Simulation summary

Sr3CaO4 [P-43m] was studied in MACE-MPA-0 (machine-learned potential), where its cell volume (8 atoms) equals 172.5 Å³. Within SevenNet-0 (machine-learned potential), trigonal ScAlN<sub>2</sub> [P3m1, no. 156] is found to have a cell volume of 50.10 Å³, a number of formula units Z of 1 and a volume per atom of 12.52 Å³. orthorhombic LaIr<sub>2</sub>B<sub>2</sub> [Fddd, no. 70] was studied in r2SCAN meta-GGA, where its cell volume (Z = 8) equals 613.2 Å³. Within r²SCAN+SOC, tetragonal TaZr<sub>2</sub>Mo<sub>5</sub> [I4/mmm, no. 139] is found to have a cell volume of 276.0 Å³, a number of atoms in the cell of 16 and a volume per atom of 17.25 Å³. Within r2SCAN meta-GGA, Hf3C2 [P63/mmc] is found to have a cell volume (10 atoms) of 150.7 Å³ and a volume per atom of 15.07 Å³. Mo2RhNi [Pmmm] was studied in r²SCAN+rVV10, where its cell volume equals 54.54 Å³, its number of formula units Z equals 1 and its volume per atom equals 13.63 Å³. rhombohedral NbZrCN [R3m, no. 160] was studied in rVV10, where its cell volume (hexagonal axes) equals 144.6 Å³, its number of atoms in the cell equals 12 and its volume per atom equals 12.05 Å³. rock-salt strontium telluride [Fm-3m, no. 225] was studied in PW91, where its cell volume equals 302.5 Å³, its number of atoms in the cell equals 8 and its volume per atom equals 37.81 Å³. Within r²SCAN+rVV10, hexagonal TlYS<sub>2</sub> [P6<sub>3</sub>/mmc, no. 194] is found to have a cell volume of 205.8 Å³, a number of atoms in the cell of 8 and a volume per atom of 25.72 Å³. Within r²SCAN+D3(BJ), rhombohedral Lu<sub>2</sub>Y<sub>2</sub>GaN<sub>5</sub> [R-3m, no. 166] is found to have a cell volume (hexagonal axes, 30 atoms) of 387.5 Å³ and a volume per atom of 12.92 Å³. Within PBE+D3(BJ), orthorhombic CrSe<sub>3</sub> [Ama2, no. 40] (remark: doubtful) is found to have a cell volume (Z = 4) of 373.3 Å³ and a volume per atom of 23.33 Å³. Within PET-OMAD-S (machine-learned potential), tetragonal BGaP<sub>2</sub> [P-4m2, no. 115] is found to have a cell volume (4 atoms) of 61.65 Å³ and a volume per atom of 15.41 Å³. Within SevenNet-l3i5 (machine-learned potential), cubic Mg<sub>2</sub>Y [Fd-3m, no. 227] is found to have a cell volume (24 atoms) of 624.1 Å³ and a volume per atom of 26.01 Å³. Within PET-MAD-S 1.6 (machine-learned potential), monoclinic NaBiO<sub>2</sub> [C2/c, no. 15] is found to have a cell volume (16 atoms) of 247.3 Å³ and a volume per atom of 15.46 Å³. monoclinic Co<sub>2</sub>Pt<sub>2</sub>Cu<sub>3</sub> [C2/m, no. 12] was studied in r2SCAN meta-GGA, where its cell volume equals 178.6 Å³ and its number of atoms in the cell equals 14. Within r2SCAN meta-GGA, tetragonal silver(II) oxide is found to have a cell volume of 430.1 Å³, a number of formula units Z of 16 and a volume per atom of 13.44 Å³. Within r2SCAN meta-GGA, ZnZr3N4 [I4/mmm] is found to have a cell volume (Z = 2) of 187.1 Å³ and a volume per atom of 11.69 Å³. monoclinic Mg<sub>2</sub>Hg<sub>2</sub>TeSe<sub>3</sub> [C2, no. 5] was studied in HSEsol, where its cell volume equals 456.3 Å³, its number of atoms in the cell equals 16 and its volume per atom equals 28.52 Å³. hexagonal Hf<sub>4</sub>InC<sub>2</sub>Sb [P-6m2, no. 187] was studied in DFT (PBEsol), where its cell volume equals 136.8 Å³, its number of formula units Z equals 1 and its volume per atom equals 17.09 Å³. Within AM05, CaBiO2I [I4mm] is found to have a cell volume of 212.2 Å³ and a number of formula units Z of 2. Within DFT (PBEsol), orthorhombic BaPbZr<sub>2</sub>O<sub>6</sub> [Amm2, no. 38] is found to have a cell volume (Z = 2) of 290.9 Å³ and a volume per atom of 14.55 Å³. Within r2SCAN meta-GGA, rock-salt tungsten carbide is found to have a cell volume of 83.52 Å³ and a number of formula units Z of 4. tetragonal InGaAsSb [P4mm, no. 99] was studied in DFT-LDA, where its cell volume equals 98.79 Å³ and its number of formula units Z equals 1. tetragonal CaCu<sub>2</sub>As<sub>2</sub> [P4/nmm, no. 129] was studied in DFT (PBEsol), where its cell volume equals 171.9 Å³ and its number of formula units Z equals 2.